Calculated properties

Q: What does r2SCAN meta-GGA give for CuZnSe2 (R3m)?
A: The spectral width of the transparent region above the lowest plasmon frequency is 0.46 eV, the hyperbolic window width ΔE is 0.00 eV, the chroma is 26, the L* is 34, the a* is 23 and the yellowness (b*) is -12.

Q: What does r2SCAN meta-GGA give for Cs6AuCd (Amm2)?
A: The spectral width of the transparent region above the lowest plasmon frequency is 7.69 eV, the hyperbolic window width ΔE is 0.00 eV, the chroma is 13, the L* is 59, the a* is 9 and the yellowness (b*) is 10.